Compound & Symmetry & System & Method & Mean isomer shift against Ru metal [mm/s] \\
\hline
O8 Ru3 Sr2 & C2/m, #12 & Ru-99 Moessbauer spectrometry & r²SCAN & -0.26 \\